DFT results

Y5Ir2Pd (space group I4/mcm) by r2SCAN => density of states at the Fermi level 0.88 per eV per atom
tetragonal RaHg4 (space group I4/mmm) by r2SCAN => density of states at the Fermi level 0.43 per eV per atom
orthorhombic Ca6ZnIn5 (space group Cmmm) by r2SCAN => density of states at the Fermi level 0.43 per eV per atom
Y2NiAlSi (space group Imm2) by r2SCAN => density of states at the Fermi level 0.57 per eV per atom
rhombohedral Y2CoZn16 (space group R3m) by r2SCAN => density of states at the Fermi level 0.33 per eV per atom
rhombohedral MnCo4Ga3 (space group R-3m) by r2SCAN => density of states at the Fermi level 0.44 per eV per atom
orthorhombic Y2NiZn3 (space group Pmm2) by r2SCAN => density of states at the Fermi level 0.70 per eV per atom
monoclinic Zr6Rh2N (space group P21/c) by r2SCAN => density of states at the Fermi level 0.71 per eV per atom
orthorhombic Zr5FeRh2 (space group Pbam) by r2SCAN => density of states at the Fermi level 0.68 per eV per atom
monoclinic BaCu6Te6S (space group P2) by r2SCAN => density of states at the Fermi level 0.032 per eV per atom
tetragonal Zr4Co4Ge7 (space group I4/mmm) by r2SCAN => density of states at the Fermi level 0.44 per eV per atom
hexagonal Bi2Ta3Se6 (space group P63/mcm) by r²SCAN+rVV10 => density of states at the Fermi level 0.35 per eV per atom
CsCa3Cu4Cl12 (space group R32) by r²SCAN+U+rVV10 => density of states at the Fermi level 0.66 per eV per atom
monoclinic Ni2RhSn (space group C2/m) by r2SCAN => density of states at the Fermi level 0.75 per eV per atom
tetragonal TiTa4Fe5 (space group P4/mmm) by r2SCAN => density of states at the Fermi level 0.61 per eV per atom
ZnIn2 (space group I4/mcm) by r2SCAN => density of states at the Fermi level 0.37 per eV per atom
CoNi4Pt7 (space group P-1) by r2SCAN => density of states at the Fermi level 0.91 per eV per atom
tetragonal Zr3Ga2 (space group P4/mbm) by r2SCAN => density of states at the Fermi level 0.66 per eV per atom
CaNi2GeSi (space group I4mm) by r2SCAN => density of states at the Fermi level 0.56 per eV per atom
rhombohedral Au2ZnSb (space group R-3m) by r2SCAN => density of states at the Fermi level 0.40 per eV per atom
orthorhombic HfNiGe (space group Pnma) by r2SCAN => density of states at the Fermi level 0.12 per eV per atom
CaAg2Au2 (space group I4/mmm) by r2SCAN => density of states at the Fermi level 0.35 per eV per atom
monoclinic Hf2TiC2 (space group C2/m) by r2SCAN => density of states at the Fermi level 0.33 per eV per atom
orthorhombic La3RuGa2 (space group Pnma) by r2SCAN => density of states at the Fermi level 0.99 per eV per atom